DFT-r2SCAN gives Au$_2$Y$_3$Ca in Pmc2$_1$ a ΔE$_{hull}$ of 14 meV/atom, a cohesive energy of 4.23 eV per atom, a total DOS at the Fermi energy of 0.85 per eV per atom, a band-structure Sommerfeld coefficient γ$_{band}$ of 12.06 mJ/(mol K²), a ρ of 7.21 g/cm^3 and a SOC-corrected formation energy of -0.714 eV per atom.

PET-OMat, harmonic, on a structure that the potential relaxed and DFT didn't predicts that SnHfCoO$_6$ in P321 has a first phononic band gap edge ratio from a machine-learned interatomic potential (upper/lower, 1 when there is no gap) of 1.02, a zero-point energy from a machine-learned potential of 68.0 meV/atom and a vibrational entropy at 298 K from a machine-learning potential of 165.6 J/(mol K).

DFT-r2SCAN predicts that ZnCu$_2$La in Pnma has a ΔE$_{hull}$ of 23 meV/atom, a cohesive energy of 3.53 eV per atom, a total DOS at the Fermi energy of 0.48 per eV per atom, a band-structure Sommerfeld coefficient γ$_{band}$ of 4.52 mJ/(mol K²) and a ρ of 7.50 g/cm^3.

DFT-r2SCAN predicts that Pd$_4$Sr$_3$Si$_4$ in Immm has a ΔE$_{hull}$ of 16 meV/atom, a cohesive energy of 4.45 eV per atom, a total DOS at the Fermi energy of 0.44 per eV per atom, a band-structure Sommerfeld coefficient γ$_{band}$ of 11.4 mJ/(mol K²) and a ρ of 5.77 g/cm^3.